crystal; symmetry; system; functional; result; measured
YLuTa2N4; P-3m1, No. 164; 1:1 superlattice; DFT-LDA; near-Fermi-level density of states (DOS, window half-width ≈ 0.4 eV) 0.043 states/eV per atom; -
Lu3SeP2; Immm, No. 71; -; mBEEF; formation energy -1.8 eV atom⁻¹; -
Hg2CrF2; P4/mbm, No. 127; -; r2SCAN+rVV10; formation energy -1.5 eV atom⁻¹; -
WMnCo2; P4/mmm, No. 123; -; r2SCAN meta-GGA; "average Bader volume of W 15.4 Å^3; average Bader volume of Mn 10.9 Å^3; average Bader volume of Co 12.4 Å^3"; -
In3Sn4; I4/mmm, No. 139; -; r2SCAN meta-GGA; "unscreened intraband plasma energy 9.21 eV; minimum unscreened plasma energy over polarizations 8.57 eV; lowest plasmon energy 12.24 eV; −ε′/ε″ (633 nm) 1.7; opaque-surface solar absorptance α_sol 12 %; luminous transmittance T_lum for a 10 nm thin film 11 %"; -
Y2TeO6; P212121; -; r2SCAN meta-GGA; "11 component of the elastic stiffness tensor in Voigt notation 245 GPa; 12 component of the elastic stiffness tensor in Voigt notation 102 GPa; 13 component of the elastic stiffness tensor in Voigt notation 106 GPa; 22 component of the elastic stiffness tensor in Voigt notation 230 GPa; 23 component of the elastic stiffness tensor in Voigt notation 85.9 GPa; 33 component of the elastic stiffness tensor in Voigt notation 220 GPa"; -
N-Nb2O5; C2/m; -; HSE06 hybrid DFT; "calculated E_g^dir 3.61 eV; calculated E_g (with SOC) 3.19 eV; ρ_calc 4.51 g cm⁻³; signed distance to the hull of all other phases (positive above) -76 meV per atom"; "Nb2O5 (orthorhombic, Pbam): band gap = 3.5 eV; Nb2O5 (phase not stated): band gap = 3.49 eV (approximate), density = 4.6 g/cm³ (given as specific gravity)"
pyrite-type silicon dioxide; Pa-3, No. 205; pressurized to 6 GPa; BKS (force field); wavenumber of the lowest-lying optical phonon at the Brillouin zone centre (negative if imaginary) 306.7 cm^-1; -
Cr3Si; Pm-3n; +1% biaxial strain in the (001) plane; r2SCAN meta-GGA; "near-Fermi-level density of states (DOS, window half-width ≈ 0.2 eV) 0.662 states/eV per atom; avg. in-plane stress (+ = tension) 5.555 GPa"; -
CaAu2F8; I422, No. 97; 600 K; r2SCAN meta-GGA; "phonon frequency below which 50% of the heat is carried 37 cm^-1; phonon frequency below which 90% of the heat is carried 124 cm^-1"; -
NbPd5P; P4/mmm; -; r2SCAN meta-GGA; bulk modulus (K) 190 GPa; -
Zn2InPN4; I-4; -; r2SCAN meta-GGA; volume per atom 12 A^3/atom; -
Mg2Si2PSb2As; C2; -; r2SCAN meta-GGA; "mean interatomic distance between arsenic and its 4 nearest neighbouring atoms 2.536 Å; mean interatomic distance between antimony and its 4 nearest neighbouring atoms 2.666 Å"; -
Zr2WIn; P4/mmm; -; r2SCAN meta-GGA; "Zr 4d contribution to N(E_F) in states per eV per Zr atom 0.50; W 5d contribution to N(E_F) in states per eV per W atom 0.63; In 5s contribution to N(E_F) in states per eV per In atom 0.008; In 5p contribution to N(E_F) in states per eV per In atom 0.31"; -
CsGa3(SeO3)2F6; P63mc, No. 186; 600 K; r2SCAN meta-GGA; "median velocity of phonons carrying heat along the worst-conducting direction 1.4 km s⁻¹; τ_median of heat carriers along the axis of smallest κ 8.6 ps"; -
YIr2Al3; P6/mmm, No. 191; -; r2SCAN meta-GGA; "electron occupation of the 4d subshell per yttrium atom 2.1; yttrium 4d band centre (filled states only, Fermi level at zero) -2.29 eV; electron occupation of the 5d subshell per iridium atom 8.2; iridium 5d band centre (filled states only, Fermi level at zero) -2.95 eV; electron occupation of the 3p subshell per aluminum atom 2.2; aluminum 3p band centre (filled states only, Fermi level at zero) -3.97 eV"; -